Computed values

## Tb₂O(SeO₃)₂ (space group P4₂/ncm)
DFT-r2SCAN results
terbium 5d occupation number per atom: 1.2
mean energy of the filled terbium 5d states measured from the valence band edge: -3.27 eV
selenium 4p occupation number per atom: 2.1
mean energy of the filled selenium 4p states measured from the valence band edge: -5.29 eV
oxygen 2p occupation number per atom: 4.9
mean energy of the filled oxygen 2p states measured from the valence band edge: -2.83 eV

## BaAg₂CrS₄ (space group I222)
DFT-r2SCAN results
sulfur 3p occupation number per atom: 4.9
mean energy of the filled sulfur 3p states measured from the valence band edge: -3.55 eV

## ScHf₃Ni₁₂ (space group P4/mmm)
DFT-r2SCAN results
scandium 3d occupation number per atom: 2.1
mean energy of the filled scandium 3d states measured from the Fermi level: -2.46 eV
hafnium 5d occupation number per atom: 3.3
mean energy of the filled hafnium 5d states measured from the Fermi level: -3.20 eV
nickel 3d occupation number per atom: 8.9
mean energy of the filled nickel 3d states measured from the Fermi level: -1.91 eV

## Ti3CPN (space group P-3m1)
DFT-r2SCAN results
nitrogen 2p occupation number per atom: 4.2
mean energy of the filled nitrogen 2p states measured from the Fermi level: -5.54 eV

## ordered Hf₁.₅Zr₀.₅Al (space group Fmm2)
DFT-r2SCAN results
hafnium 5d occupation number per atom: 3.0
mean energy of the filled hafnium 5d states measured from the Fermi level: -1.14 eV
zirconium 4d occupation number per atom: 3.1
mean energy of the filled zirconium 4d states measured from the Fermi level: -1.12 eV
aluminum 3p occupation number per atom: 2.5
mean energy of the filled aluminum 3p states measured from the Fermi level: -2.21 eV

## ordered MgTe₀.₂₅Se₀.₅S₀.₂₅ (space group P4̄m2)
r²SCAN+rVV10 results
sulfur 3p occupation number per atom: 5.4
mean energy of the filled sulfur 3p states measured from the valence band edge: -2.54 eV

## HAsO2 (space group Pna21)
r²SCAN+rVV10 results
hydrogen 1s occupation number per atom: 0.3
mean energy of the filled hydrogen 1s states measured from the valence band edge: -6.79 eV
arsenic 4s occupation number per atom: 1.4
mean energy of the filled arsenic 4s states measured from the valence band edge: -7.18 eV
arsenic 4p occupation number per atom: 1.7
mean energy of the filled arsenic 4p states measured from the valence band edge: -3.93 eV

## InSbO₃ (space group R3̄)
r²SCAN+rVV10 results
antimony 5p occupation number per atom: 1.6
mean energy of the filled antimony 5p states measured from the valence band edge: -3.06 eV
oxygen 2p occupation number per atom: 5.0
mean energy of the filled oxygen 2p states measured from the valence band edge: -2.64 eV

## ScRu4Ge3 (space group I4/mmm)
DFT-r2SCAN results
germanium 4p occupation number per atom: 2.6
mean energy of the filled germanium 4p states measured from the Fermi level: -4.51 eV

## Sr₂Ag₄SnBi₃ (space group P4̄m2)
r²SCAN+rVV10 results
silver 4d occupation number per atom: 9.8
mean energy of the filled silver 4d states measured from the Fermi level: -4.97 eV
tin 5s occupation number per atom: 1.7
mean energy of the filled tin 5s states measured from the Fermi level: -6.97 eV
tin 5p occupation number per atom: 3.0
mean energy of the filled tin 5p states measured from the Fermi level: -2.62 eV

## PdPt5Cu6 (space group P2/m)
DFT-r2SCAN results
palladium 4d occupation number per atom: 9.4
mean energy of the filled palladium 4d states measured from the Fermi level: -2.62 eV
platinum 5d occupation number per atom: 9.2
mean energy of the filled platinum 5d states measured from the Fermi level: -2.96 eV
copper 3d occupation number per atom: 9.7
mean energy of the filled copper 3d states measured from the Fermi level: -2.30 eV

## CuInHfSe3 (space group Cmcm)
DFT-r2SCAN results
selenium 4p occupation number per atom: 4.6
mean energy of the filled selenium 4p states measured from the valence band edge: -3.39 eV

## Bi₂AsSe (space group R3̄m)
r²SCAN+rVV10 results
bismuth 6s occupation number per atom: 1.9
mean energy of the filled bismuth 6s states measured from the Fermi level: -11.20 eV
bismuth 6p occupation number per atom: 2.6
arsenic 4s occupation number per atom: 1.8
mean energy of the filled arsenic 4s states measured from the Fermi level: -11.02 eV
arsenic 4p occupation number per atom: 3.6

## CrP (space group P6₃/mmc)
DFT-r2SCAN results
chromium 3d occupation number per atom: 5.0
mean energy of the filled chromium 3d states measured from the Fermi level: -2.80 eV
phosphorus 3p occupation number per atom: 3.8
mean energy of the filled phosphorus 3p states measured from the Fermi level: -3.97 eV

## Sc2Hf3TaN6 (space group C2/m)
DFT-r2SCAN results
scandium 3d occupation number per atom: 1.6
mean energy of the filled scandium 3d states measured from the Fermi level: -4.40 eV
hafnium 5d occupation number per atom: 2.3
mean energy of the filled hafnium 5d states measured from the Fermi level: -4.92 eV
tantalum 5d occupation number per atom: 3.3
mean energy of the filled tantalum 5d states measured from the Fermi level: -4.02 eV

## LaCoC₂ (space group Cc)
DFT-r2SCAN results
lanthanum 5d occupation number per atom: 1.9
mean energy of the filled lanthanum 5d states measured from the Fermi level: -3.67 eV
lanthanum 4f occupation number per atom: 0.2
mean energy of the filled lanthanum 4f states measured from the Fermi level: -2.18 eV
cobalt 3d occupation number per atom: 7.8
mean energy of the filled cobalt 3d states measured from the Fermi level: -1.65 eV

## LiAcW2O8 (space group P-1)
DFT-r2SCAN results
actinium 6d occupation number per atom: 1.0
mean energy of the filled actinium 6d states measured from the valence band edge: -2.72 eV
actinium 5f occupation number per atom: 0.4
mean energy of the filled actinium 5f states measured from the valence band edge: -2.05 eV
tungsten 5d occupation number per atom: 3.1
mean energy of the filled tungsten 5d states measured from the valence band edge: -3.69 eV

## ScZnGaSn (space group Pmmm)
DFT-r2SCAN results
gallium 4p occupation number per atom: 2.4
mean energy of the filled gallium 4p states measured from the Fermi level: -3.56 eV
tin 5s occupation number per atom: 1.4
mean energy of the filled tin 5s states measured from the Fermi level: -7.92 eV
tin 5p occupation number per atom: 3.0
mean energy of the filled tin 5p states measured from the Fermi level: -3.67 eV

## C₁₃H₁₀N₂O₆S (space group P1̄)
r²SCAN+rVV10 results
carbon 2p occupation number per atom: 2.7
mean energy of the filled carbon 2p states measured from the valence band edge: -4.92 eV
hydrogen 1s occupation number per atom: 0.6
mean energy of the filled hydrogen 1s states measured from the valence band edge: -6.20 eV
oxygen 2p occupation number per atom: 4.6
mean energy of the filled oxygen 2p states measured from the valence band edge: -3.92 eV

## La₄SiSb₂ (space group I4̄2d)
r²SCAN+rVV10 results
lanthanum 5d occupation number per atom: 2.1
mean energy of the filled lanthanum 5d states measured from the Fermi level: -2.08 eV
lanthanum 4f occupation number per atom: 0.1
mean energy of the filled lanthanum 4f states measured from the Fermi level: -1.57 eV
silicon 3p occupation number per atom: 3.0
mean energy of the filled silicon 3p states measured from the Fermi level: -1.56 eV

## D0a TiCu₃
DFT-r2SCAN results
titanium 3d occupation number per atom: 3.1
mean energy of the filled titanium 3d states measured from the Fermi level: -2.15 eV
copper 3d occupation number per atom: 9.7
mean energy of the filled copper 3d states measured from the Fermi level: -3.44 eV

## Pd₁₂Cu₃In (space group P4/mmm)
DFT-r2SCAN results
palladium 4d occupation number per atom: 9.3
mean energy of the filled palladium 4d states measured from the Fermi level: -2.63 eV
copper 3d occupation number per atom: 9.8
mean energy of the filled copper 3d states measured from the Fermi level: -2.08 eV
indium 5s occupation number per atom: 1.1
mean energy of the filled indium 5s states measured from the Fermi level: -6.39 eV

## CsCuPuTe3 (space group Cmcm)
r²SCAN+rVV10 results
cesium 5p occupation number per atom: 6.0
mean energy of the filled cesium 5p states measured from the valence band edge: -8.54 eV
copper 3d occupation number per atom: 9.8
mean energy of the filled copper 3d states measured from the valence band edge: -2.13 eV
plutonium 6d occupation number per atom: 2.5
plutonium 5f occupation number per atom: 5.2

## Rb₂ZnSi₂O₆ (space group C222₁)
DFT-r2SCAN results
oxygen 2p occupation number per atom: 5.2
mean energy of the filled oxygen 2p states measured from the valence band edge: -2.40 eV